DFT results

Within r2SCAN+rVV10 with HSE06 band edges, In vacancy in β-InSe [P63/mmc] (in the growth that favours it most) is found to have a formation energy at the VBM for charge state +1 of 2.96 eV, a formation energy at the VBM for charge state 0 of 2.34 eV and a formation energy at the VBM for charge state -1 of 2.38 eV.
the Mg<sub>2</sub>Zn<sub>3</sub>STe<sub>4</sub>(11-20) surface [R3m] (8.6 Å film) was studied in GGA-PBEsol, where its γ<sub>surf</sub> equals 0.34 J/m2.